Formula, Space group, Method, Remark, Result
Ti3Cr2Ga3O, P63/mcm, r²SCAN, -, volume 14 Å³/atom
K5CuPoO2, P4/mmm, r2SCAN+rVV10, -, field gradient Vzz (O) 5.47 ×10²¹ V/m²; field gradient's asymmetry (O) 0.00; quadrupole coupling size (O) 3.39 MHz; highest NQR line (O) 1.02 MHz
O4SnZr, "Cmmm, orthorhombic", HSE06+D3, -, volume 12 Å³/atom
C2Cr4PZn, "P-6m2, hexagonal", r²SCAN, -, shear modulus 70.9 GPa; Young's modulus 178 GPa; Poisson ratio 0.26; density 5.91 g/cm³; hydrostatic bulk modulus 122 GPa; universal anisotropy index 0.55
CaGaPdZn, "R3m, rhombohedral", mBEEF, doubtful: it includes the strain energy of another functional's geometry, formation energy -0.6 eV/atom
C3GeNb4, "P63/mmc, hexagonal", r²SCAN, -, colour CIELAB (L*) 81; colour CIELAB (a*) -1; colour CIELAB (b*) 4; colour CIELAB (C*) 4
Al2BaGaPd2, "Cmcm, orthorhombic", r²SCAN, -, states at the Fermi level per eV per atom of its element (Ba 5d) 0.55; states at the Fermi level per eV per atom of its element (Pd 4d) 0.23; states at the Fermi level per eV per atom of its element (Ga 4s) 0.033; states at the Fermi level per eV per atom of its element (Ga 4p) 0.33; states at the Fermi level per eV per atom of its element (Al 3p) 0.48
crystalline NbTiN2 on amorphous HfO2, -, r²SCAN, a learned potential made the glass, work function of the parted electrode 2.835 eV; unrelaxed work of separation 1.793 J/m²